DFT results

* CuLaGeTe$_3$ (Cmcm): r2SCAN+rVV10 cell volume (Z = 4) 646.1 Å³
* BaCaMoWO8 (I-4): PET-OMAD-S (machine-learned potential) cell volume 351.7 Å³, number of formula units Z 2, volume per atom 14.65 Å³
* TaZrC$_2$ (R$\bar{3}$m): GGA-PBEsol cell volume (hexagonal axes) 140.8 Å³, number of formula units Z 3
* Sn₂WNbTe₈ (No. 25): r2SCAN+rVV10 cell volume (Z = 1) 350.2 Å³, volume per atom 29.19 Å³
* Al$_5$NbTaTi (P4/mmm): GGA-PBEsol cell volume 127.6 Å³, number of formula units Z 1, volume per atom 15.95 Å³
* Cu$_7$Ag$_2$NiPd$_2$ (Pmm2): EAM (force field) cell volume 160.9 Å³, number of formula units Z 1, volume per atom 13.41 Å³
* Be$_4$FeTi (P6$_3$mc): r²SCAN cell volume 111.6 Å³, number of atoms in the cell 12
* RhCu$_2$I$_6$ (R$\bar{3}$): rVV10 cell volume (hexagonal axes, 27 atoms) 810.6 Å³
* Sn$_5$Ge$_4$Si (Imm2): SG4 cell volume 558.5 Å³, number of formula units Z 2
* IrIn$_2$O$_6$ (P4$_2$/mnm): r²SCAN cell volume 220.9 Å³, number of formula units Z 2
* Au$_4$HfScSi$_2$ (Amm2): r²SCAN cell volume 278.9 Å³, number of atoms in the cell 16, volume per atom 17.43 Å³
* Sn$_3$Pd$_{12}$Mn (P4/mmm): r²SCAN cell volume 252.0 Å³, number of formula units Z 1